When C20H28Ag2N4O10S2 (space group P-1) is calculated with r2SCAN+rVV10, the m*_DOS (electrons) is 3.3 mₑ, the effective density of states for electrons at T = 300 K is 1.5e+20 cm^-3, the energy separation between the two lowest conduction bands is 0.04 eV, the effective hole mass is 3.6 mₑ, the density of states effective mass of holes is 4.0 mₑ and the N_v at 300 K is 2e+20 cm^-3.